DFT results

1. LaGa$_{2}$Al$_{2}$ in I4/mmm, #139: r²SCAN abs. cross section per particle volume (small sphere in water, 400–700 nm) 12 μm²/μm³, abs. cross section per particle volume (small sphere in water, 700–1350 nm) 4.1 μm²/μm³
2. D03 Fe$_{3}$Ge: r²SCAN abs. cross section per particle volume (small sphere in water, 400–700 nm) 17 μm²/μm³, abs. cross section per particle volume (small sphere in water, 700–1350 nm) 6.4 μm²/μm³
3. LaZn2AlSi in Imm2: r²SCAN abs. cross section per particle volume (small sphere in water, 400–700 nm) 12 μm²/μm³, abs. cross section per particle volume (small sphere in water, 700–1350 nm) 4.6 μm²/μm³
4. MgPtZn in Amm2, #38: r²SCAN abs. cross section per particle volume (small sphere in water, 400–700 nm) 21 μm²/μm³, abs. cross section per particle volume (small sphere in water, 700–1350 nm) 4.0 μm²/μm³